DFT (PBEsol) run on cubic double perovskite cesium silver indium bromide finished: volume of the conventional unit cell (40 atoms) = 1300 Å³